First-principles data

r2SCAN+rVV10 run on BrI6Nb3S (P3m1, #156) finished: energy above the hull (EAH) = 18 meV atom⁻¹, cohesive energy per atom = 3.87 eV atom⁻¹, theoretical density = 5.75 g cm⁻³, formation energy E_f calculated with spin–orbit coupling (SOC) = -0.805 eV atom⁻¹